First-principles data

Ca2Rh3Ni [R-3m] / PET-OMat-S (machine-learned potential) / formation energy: -0.4 eV/atom
cinnabar (HgS) [P3221], Sb on S's site / the study of a defect (r2SCAN+rVV10, along one configuration coordinate) / width of the defect's emission band at half its height, at 300 K: 0.33 eV / defect's Huang-Rhys factor: 21.9
KV6O11 [P2_1] / r2SCAN+U / net magnetic moment: 0.5 μB/atom
Ti-terminated PbTiO3(100)/Pb(111) interface / r2SCAN+rVV10 with HSE06 band edges / electron barrier: 0.796 eV
amorphous germanium-antimony-selenium (5 at.% Ge, 39 at.% Sb and 56 at.% Se) / r2SCAN+rVV10 (remark: a learned potential made the glass) / density: 5.150 g/cm³ / Young's modulus: 19.709 GPa / mean coordination: 2.635 / mean bond length: 2.631 Å / formation energy: -0.166 eV/atom
Fe3Cr2Sb(PO4)6 [P1] / r2SCAN+U / magnetisation: 0.13 T
Ge5S4Se [I4/mmm] / DFT-LDA (remark: doubtful: it includes the strain energy of another functional's geometry) / formation energy: -0.3 eV/atom
Fe2NiB2 [P4/mbm] / SevenNet-0 (machine-learned potential) / shear modulus (Hill average): 105.3 GPa / Young's modulus (Hill average): 278.2 GPa / elastic constant C11: 410.8 GPa / elastic constant C12: 245.4 GPa / elastic constant C13: 199.0 GPa / elastic constant C33: 289.6 GPa
YNbB3 [P21/m] / r²SCAN / elastic constant (C11): 356 GPa / elastic constant (C12): 54.1 GPa / elastic constant (C13): 99.0 GPa / elastic constant (C22): 468 GPa / elastic constant (C23): 82.5 GPa / elastic constant (C33): 355 GPa
LaScZn2Ga2 [P-3m1] / r²SCAN / elastic constant (C11): 174 GPa / elastic constant (C12): 40.6 GPa / elastic constant (C13): 42.9 GPa / elastic constant (C33): 120 GPa / elastic constant (C44): 59.9 GPa / elastic constant (C14): 7.6 GPa
crystalline HfZrN2 gate on ZrO2, interfacial oxygen 4.5 nm⁻² / r²SCAN (remark: a learned potential made the glass; this method failed its lab check) / effective work function: 3.730 eV
Sc2Fe3Al [P6_3/mmc] / r²SCAN / interband ε2 (0.5 eV): 62 / interband ε2 (0.75 eV): 55 / interband ε2 (1 eV): 47 / interband ε2 (1.25 eV): 38 / interband ε2 (1.5 eV): 32 / interband ε2 (2 eV): 21
Cs2MgH4 [Pnma] / r²SCAN / rms displacement at 298 K (Cs, a): 0.170 Å / rms displacement at 298 K (Cs, b): 0.181 Å / rms displacement at 298 K (Cs, c): 0.185 Å / rms displacement at 298 K (Mg, a): 0.151 Å / rms displacement at 298 K (Mg, b): 0.155 Å / rms displacement at 298 K (Mg, c): 0.151 Å
hexagonal NiAs(10-11) on hexagonal Mg(10-10) / r2SCAN+rVV10 / work of separation: 1.69 J/m² / shortest distance across: 2.46 Å / contact potential: 1.35 eV
Sc2PdAg [Fm-3m] / r2SCAN+rVV10 / density of states within about 0.2 eV of the Fermi level: 0.702 states/eV per atom / mean Fermi velocity: 5.393 10⁵ m/s
Na2PtC2 [P-3m1], holes / HSE06 + spin-orbit coupling / Seebeck coefficient at 300 K (doping 1e+18 per cm³): 592 μV/K / Seebeck coefficient at 300 K (doping 1e+19 per cm³): 396 μV/K / Seebeck coefficient at 300 K (doping 1e+20 per cm³): 215 μV/K / Seebeck coefficient at 300 K (doping 1e+21 per cm³): 92 μV/K